Simulation summary

r2SCAN+D3(BJ) predicts that GaIn₅S₃Se₃ (P3m1) has a unit-cell volume of 325.1 Å³ and a number of atoms in the cell of 12.

HSE12s+SOC predicts that Sc3NiGa3Ge2 (P-62m) has a volume of the conventional unit cell (Z = 1) of 151.5 Å³ and a volume per atom of 16.83 Å³.

r²SCAN predicts that Mo₇Si₃ (Fmmm) has a cell volume of 3516 Å³, a number of formula units Z of 24 and a volume per atom of 14.65 Å³.

r²SCAN gives ordered In₀.₅Al₀.₅S (Ima2) a unit-cell volume of 383.4 Å³, a number of atoms in the cell of 16 and a volume per atom of 23.96 Å³.

r²SCAN gives Cu3As (P63/mmc) a unit-cell volume of 109.4 Å³ and a number of formula units Z of 2.

MACE-MPA-0 (machine-learned potential) gives Li2LuIn (Fm-3m) a conventional cell volume (16 atoms) of 310.8 Å³ and a volume per atom of 19.43 Å³.

r²SCAN gives Ga₂PV₅ (I4/mcm) a conventional cell volume of 420.8 Å³ and a number of atoms in the cell of 32.

HSE06+D3 gives Al₂CdPoTe₃ (Cm) a unit-cell volume of 435.1 Å³ and a number of atoms in the cell of 14.

GGA-PBEsol gives STeU (P4/nmm) a cell volume (6 atoms) of 140.6 Å³ and a volume per atom of 23.43 Å³.

r2SCAN+SOC predicts that AgAlS2 (Pna21) has a conventional cell volume of 340.8 Å³ and a number of formula units Z of 4.

GGA-PBEsol gives PdAg2ZnAl4 (Amm2) a conventional cell volume (Z = 2) of 250.4 Å³.

r2SCAN+U predicts that Na₂O₂₅Ti₁₂ (P1) has a volume of the conventional unit cell (Z = 2) of 971.1 Å³.